DFT results

[PBEsol] rutile HfO2: mean linear thermal expansion coefficient at 300 K = 2.447 10⁻⁶/K, mean Grüneisen parameter at 300 K = 0.640, heat capacity at constant pressure at 300 K = 57.81 J/(mol K), entropy at 298.15 K = 60.90 J/(mol K); vs measured: HfO2 (monoclinic, P21/c): linear thermal expansion coefficient = 6.5 10⁻⁶/K (273 to 673 K); HfO2 (phase not stated): heat capacity = 60.3 J/(mol K) (298 K), standard entropy = 59.44 J/(mol K) (298 K)
[a learned potential, harmonic, on a structure that the potential relaxed and DFT didn't] MgCl2 (space group Pnnm): ratio of the lowest phonon gap's upper edge to its lower (1 if there is no gap) by a learned potential = 1, zero-point energy by a learned potential = 36.8 meV per atom, vibrational entropy at 298 K by a learned potential = 89.4 J/(mol K); vs measured: MgCl2 (rhombohedral, R-3m): standard entropy = 89.6 J/(mol K) (298 K)